When NbSe5Ta [Cm] is calculated with MACE-MPA-0 (machine-learned potential) (remark: doubtful: it relaxed to a cell whose proportions differ from the given one's by over 8%), the unit cell volume (Z = 2) is 442.4 Å³.
We ran DFT-r2SCAN on CaY2InS [P4/mmm] and found that its unit cell volume (5 atoms) is 140.6 Å³ and its volume per atom is 28.13 Å³.